DFT results

Crystal  Space group  Method  Result
V₂PAsS₆  Cm  PBE+D3(BJ)  volume of the conventional unit cell (20 atoms) 387.2 Å³
cubic GeTe  Fm3̄m  PBE  volume of the conventional unit cell (Z = 4) 222.4 Å³; volume per atom 27.80 Å³
In₂GaAsSb₂  Imm2  PBE+D3  volume of the conventional unit cell (12 atoms) 376.9 Å³
ZrTaN3  R3c  r2SCAN  volume of the conventional unit cell (hexagonal axes, Z = 6) 363.6 Å³
MnP-type PdSn  -  PBEsol  volume of the conventional unit cell 151.6 Å³; number of formula units Z 4
ScGaAl₂N₄  Cmmm  r2SCAN  volume of the conventional unit cell 150.7 Å³; number of formula units Z 2; volume per atom 9.416 Å³
ZrPd₂Sb  P6₃/mmc  PET-OMat-S (machine-learned potential)  volume of the conventional unit cell 151.6 Å³; number of formula units Z 2
CuAuBi₂Te₆  Cm  r2SCAN  volume of the conventional unit cell 670.2 Å³; number of formula units Z 2
CsSc(CO3)2  C2/c  r2SCAN  volume of the conventional unit cell 574.4 Å³; number of formula units Z 4
LaAuS2  Pmma  r²SCAN+SOC  volume of the conventional unit cell (Z = 2) 203.4 Å³
hexagonal GaTe  P6₃/mmc  PBE+D3  volume of the conventional unit cell 249.6 Å³; number of formula units Z 4; volume per atom 31.20 Å³
Zn₂PbS₃  P3̄m1  r2SCAN  volume of the conventional unit cell (Z = 1) 115.6 Å³
ordered Al₀.₂₅In₀.₇₅P  P4̄3m  PBEsol  volume of the conventional unit cell (8 atoms) 191.7 Å³
Tl₅UTe₅  P1̄  r²SCAN+rVV10  volume of the conventional unit cell (11 atoms) 406.9 Å³
ordered Sr₀.₇₅Ca₀.₂₅B₂O₄  P2  r2SCAN  volume of the conventional unit cell (28 atoms) 334.9 Å³; volume per atom 11.96 Å³
V₅Ga₂C₃  R3̄m  r2SCAN  volume of the conventional unit cell (hexagonal axes) 336.0 Å³; number of formula units Z 3
Sr₂LuTaO₆  I4/m  r²SCANh  volume of the conventional unit cell (20 atoms) 274.6 Å³
TiBr₂  Fm3̄m  r2SCAN  volume of the conventional unit cell (Z = 4) 299.1 Å³
FePtSb  P6̄2m  MACE-MPA-0 (machine-learned potential)  volume of the conventional unit cell 154.2 Å³; number of formula units Z 3
Na₇Ag₅Sb₄O₁₆  P2  SevenNet-0 (machine-learned potential)  volume of the conventional unit cell 440.6 Å³; number of atoms in the cell 32
L12 PdAu3  Pm-3m  PET-OMat-S (machine-learned potential)  volume of the conventional unit cell (4 atoms) 68.82 Å³
MnSiN₂  Pna2₁  r2SCAN  volume of the conventional unit cell (16 atoms) 171.2 Å³
In₂WO₃  Cmcm  r2SCAN  volume of the conventional unit cell (24 atoms) 457.7 Å³
CaZrAs₂  R3̄m  MACE-MPA-0 (machine-learned potential)  volume of the conventional unit cell (hexagonal axes, 12 atoms) 279.2 Å³
Hf₃NbPd₂  P4mm  r²SCAN+rVV10  volume of the conventional unit cell 111.9 Å³; number of atoms in the cell 6
LiSrSb  P4/nmm  PBEsol  volume of the conventional unit cell (Z = 2) 161.4 Å³
Ti2W2N3  I4/mmm  OFR2  volume of the conventional unit cell (Z = 2) 148.9 Å³
PtAs  P21/c  r2SCAN  volume of the conventional unit cell (8 atoms) 144.1 Å³; volume per atom 18.01 Å³
CaPt5  P6/mmm  PBEsol  volume of the conventional unit cell (6 atoms) 106.9 Å³
Ta₃WSi₂C₆  P3m1  r2SCAN  volume of the conventional unit cell 152.3 Å³; number of atoms in the cell 12
RuRh₅Pd₄Al₈Ge₂  I4̄m2  r2SCAN  volume of the conventional unit cell (Z = 2) 607.6 Å³
ReCo3Ge5Te3  Pc  r2SCAN  volume of the conventional unit cell 443.0 Å³; number of atoms in the cell 24